Calculated properties

InNa₃Br₆ (P3̄1c); r²SCAN+rVV10; ⟨q_Bader⟩(Na) 0.88 e; ⟨q_Bader⟩(In) 1.54 e; ⟨q_Bader⟩(Br) -0.69 e
C₁₅H₁₆N₂O (Cc); r²SCAN+rVV10; theoretical smallest direct band-gap energy Eg,dir 3.32 eV
Ag2TaNbO6 (R3); HSE06; formation enthalpy -2.0 eV per atom
ZnFeGe (Pmmm); r²SCAN; optical absorption per unit volume of a small spherical particle in water between 400 and 700 nm 10 μm²/μm³; optical absorption per unit volume of a small spherical particle in water between 700 and 1350 nm 4.0 μm²/μm³
melilite-type Be₂LiNa₂F₇; r²SCAN (remark: without LO-TO splitting); highest optical phonon frequency at Γ 929 cm⁻¹
Ni₉GdMg₂ (R3̄m); PET-OMat-S (machine-learned potential); V/N 13 Å3/atom
GaCsSe₃ (P2₁/c), Hᵢ center; r²SCAN+rVV10 with HSE06 band edges; unpaired electron count at charge +1 0.00; unpaired electron count at charge 0 1; unpaired electron count at charge -1 0.00
K₂BaN₄O₈ (C2/m); r²SCAN; me*[010] 12 m_e